Simulation summary

Cu3O in P6322 / MACE-MPA-0 (machine-learned potential) / cell volume V: 91.89 Å³ / number of formula units Z: 2 / volume per atom: 11.49 Å³
trigonal Pb$_{2}$Bi$_{2}$Te$_{5}$ (lead bismuth telluride) in P$\bar{3}$m1, no. 164 / r2SCAN+rVV10 / unit cell volume (Z = 1): 317.2 Å³
rhombohedral intermetallic Sr$_{2}$CuZn in R3m, no. 160 / r2SCAN+rVV10 / unit cell volume (hexagonal axes): 385.6 Å³ / number of formula units Z: 3
monoclinic W$_{2}$MoAl$_{4}$Ge$_{2}$ (tungsten molybdenum aluminum germanide) in C2, no. 5 / r²SCAN / volume of the unit cell: 270.2 Å³ / number of atoms in the cell: 18
cubic MgO (magnesium oxide) in Fm$\bar{3}$m, no. 225 / vdW-DF-cx / unit cell volume (Z = 4): 77.49 Å³
TlCeF6 in Fm-3m / r²SCAN / cell volume: 733.1 Å³ / number of formula units Z: 4 / volume per atom: 22.91 Å³
triclinic SrCuSi$_{2}$O$_{6}$ in P$\bar{1}$, no. 2 / r²SCAN / conventional cell volume (20 atoms): 265.4 Å³ / volume per atom: 13.27 Å³
tetragonal Ca$_{2}$PtH$_{4}$ (calcium platinum hydride) in I4/mmm, no. 139 / DFT-LDA / unit cell volume (14 atoms): 157.9 Å³ / volume per atom: 11.28 Å³
cubic LiLaHfTiO$_{6}$ in F$\bar{4}$3m, no. 216 / SevenNet-l3i5 (machine-learned potential) / volume of the unit cell (Z = 4): 509.8 Å³
cubic intermetallic NbMo in Pm$\bar{3}$m, no. 221 / GGA-PBE / unit cell volume (2 atoms): 33.67 Å³
rhombohedral ScTaC$_{2}$ (scandium tantalum carbide) in R$\bar{3}$m, no. 166 / r²SCAN / volume of the conventional unit cell (hexagonal axes, 12 atoms): 140.4 Å³ / volume per atom: 11.70 Å³
hexagonal intermetallic PtPb in P6$_{3}$/mmc, no. 194 / r2SCAN+SOC / unit cell volume: 88.41 Å³ / number of formula units Z: 2 / volume per atom: 22.10 Å³
Sb2S2Te in R-3m / PET-OMAD-S+D3(BJ) (machine-learned potential) / cell volume V (hexagonal axes): 369.6 Å³ / number of atoms in the cell: 15 / volume per atom: 24.64 Å³
K4Na2AsBi in P-6m2 / WC / cell volume V: 284.3 Å³ / number of atoms in the cell: 8
monoclinic LiAlSi$_{2}$N$_{4}$ in Pc, no. 7 / r²SCAN / unit cell volume: 155.0 Å³ / number of atoms in the cell: 16
ZnMnCl6 in P-31m / r2SCAN+U+rVV10 / unit-cell volume: 188.4 Å³ / number of atoms in the cell: 8
tetragonal intermetallic TaMnPt$_{6}$ in P4/mmm, no. 123 / r²SCAN / unit-cell volume: 122.5 Å³ / number of formula units Z: 1 / volume per atom: 15.31 Å³
orthorhombic InS in Pnnm, no. 58 / r²SCAN / volume of the conventional unit cell (8 atoms): 199.0 Å³
orthorhombic GeMoO$_{4}$ in Cmmm, no. 65 / r2SCAN+U / unit cell volume: 124.6 Å³ / number of atoms in the cell: 12
tetragonal intermetallic MoCu$_{4}$Al$_{3}$ in P4/mmm, no. 123 / DFT-LDA / volume of the unit cell (8 atoms): 101.4 Å³
trigonal Hf$_{2}$PtS$_{4}$Se$_{2}$ in P$\bar{3}$m1, no. 164 / DFT-LDA / unit cell volume: 183.2 Å³ / number of formula units Z: 1 / volume per atom: 20.36 Å³
HgAsP in R3m / GGA-PBEsol / unit cell volume (hexagonal axes): 213.1 Å³ / number of atoms in the cell: 9
Cs2HgF4 in I4/mmm / DFT-LDA / cell volume V (Z = 2): 285.4 Å³
orthorhombic intermetallic TiRuAl in Amm2, no. 38 / PET-OMAD-S (machine-learned potential) / cell volume V (Z = 8): 361.1 Å³